| Compound | Symmetry | Method | Result |
|---|---|---|---|
| boron trioxide | Cc, no. 9 | HSE06 | total magnetic moment 0.00 μB/formula unit |
| NaNiGe | I-42m | r2SCAN | net magnetic moment per formula unit 0.00 μB |